{"formula": "InBa2O4", "sg": "No. 139", "xc": "r²SCAN", "unit cell volume (Z = 2) [Å³]": 237.2, "volume per atom [Å³]": 16.94}
{"formula": "rutile SnO2", "xc": "WC", "unit cell volume [Å³]": 75.52, "number of atoms in the cell": 6}
{"formula": "Ni4PtNb", "sg": "No. 216", "xc": "r²SCAN", "unit cell volume [Å³]": 291.4, "number of atoms in the cell": 24}
{"formula": "KScPo2", "sg": "P63/mmc", "xc": "HSE", "unit cell volume [Å³]": 281.3, "number of atoms in the cell": 8, "volume per atom [Å³]": 35.16}